crystal  symmetry  theory  result
Y6UO12  R-3  r2SCAN, harmonic  top of the phonon spectrum by r2SCAN 730 cm⁻¹; lowest phonon among the waves that double the cell (negative if imaginary) by r2SCAN 65 cm⁻¹; ratio of the lowest phonon gap's upper edge to its lower (1 if there is no gap) by r2SCAN 1.08; harmonic heat capacity per volume at 298 K by r2SCAN 2.359 MJ/(m³·K)
Ni₇PdSi₈  P-1  r2SCAN, harmonic  top of the phonon spectrum by r2SCAN 420 cm⁻¹; lowest phonon among the waves that double the cell (negative if imaginary) by r2SCAN 77 cm⁻¹; ratio of the lowest phonon gap's upper edge to its lower by r2SCAN (1 if there is no gap) 1.00
perovskite SrBiO₃  -  r2SCAN, harmonic  top of the phonon spectrum by r2SCAN 565 cm⁻¹; lowest phonon among the waves that double the cell (negative if imaginary) by r2SCAN 32 cm⁻¹; ratio of the lowest phonon gap's upper edge to its lower (1 if there is no gap) by r2SCAN 1.03; harmonic heat capacity per volume at 298 K by r2SCAN 2.322 MJ/(m³·K)